First-principles data

* monoclinic Ge5Te4I2 (Cm): optB88-vdW unit-cell volume 673.0 Å³, number of atoms in the cell 22
* Sc2GaS (C2/m): DFT (PBEsol) unit-cell volume 148.3 Å³, number of formula units Z 2, volume per atom 18.54 Å³
* orthorhombic NbVO4 (C2221): r²SCAN+U unit-cell volume 293.8 Å³, number of atoms in the cell 24
* Pt3Al (Pm-3m): DFT (PBE) unit-cell volume 60.11 Å³, number of formula units Z 1